First-principles data

With r²SCAN, we obtain for FrFeCoAs2 (P4/nmm) a volume of the unit cell (Z = 2) of 234.5 Å³.